Crystal; Space group; Method; Remark; Result
LaY4 intermetallic; I4/m; GGA-PBEsol; -; volume of the unit cell (10 atoms) 317.0 Å³
Ti3Pt intermetallic; Pm-3n; BLYP; -; volume of the unit cell (8 atoms) 133.3 Å³
TaTi2Mo5; I4/mmm; r²SCAN; -; "volume of the unit cell (Z = 2) 253.9 Å³; volume per atom 15.87 Å³"
AuBa4Li3Pd4Zn4; R3m; PET-OMat-S (machine-learned potential); -; "volume of the unit cell (hexagonal axes) 1211 Å³; number of formula units Z 3"
Li2BaMg2Ge2 (lithium barium magnesium germanide); R-3m; r²SCAN; -; "volume of the unit cell (hexagonal axes, Z = 3) 479.0 Å³; volume per atom 22.81 Å³"
CaIrIn intermetallic; Pnma; HSE; -; "volume of the unit cell (Z = 4) 262.8 Å³; volume per atom 21.90 Å³"
BiO2SbSe2; Cmmm; MACE-MPA-0 (machine-learned potential); doubtful: it relaxed to a cell whose proportions differ from the given one's by over 8%; volume of the unit cell (Z = 2) 260.5 Å³
Li2Al2SeS3; C2; r²SCAN; -; "volume of the unit cell 329.6 Å³; number of formula units Z 2"
Co2ZnC (cobalt zinc carbide); Fm-3m; GGA-PBEsol; -; "volume of the unit cell 150.5 Å³; number of atoms in the cell 16; volume per atom 9.405 Å³"
SrMg2Hg6 intermetallic; Immm; HSE; -; volume of the unit cell (18 atoms) 454.7 Å³
Ti3VC3N; Amm2; r2SCAN+D3(BJ)-ATM+SOC; -; volume of the unit cell (16 atoms) 153.1 Å³
Ce3ZrO8 (cerium zirconium oxide); P4/mmm; GGA-PBEsol; -; "volume of the unit cell 150.2 Å³; number of atoms in the cell 12"
LuZrBe2Si2 (lutetium zirconium beryllium silicide); P-3m1; r²SCAN; -; volume of the unit cell (Z = 1) 91.86 Å³
SrNi4O8 (strontium nickel oxide); R-3m; HSE; -; "volume of the unit cell (hexagonal axes) 494.1 Å³; number of atoms in the cell 39"
GeO8Sn3; Immm; GGA-PBEsol; -; "volume of the unit cell 276.3 Å³; number of formula units Z 2; volume per atom 11.51 Å³"
AgMg2GaO4 (silver magnesium gallium oxide); I-42m; MACE-MPA-0 (machine-learned potential); -; "volume of the unit cell 209.2 Å³; number of formula units Z 2"